Crystal  Space group  Method  Conventional cell volume [Å³]  Number of formula units Z
tetragonal Hf-Zr-Ag compound HfZr3Ag2  #99  MS-B86bl  126.1  1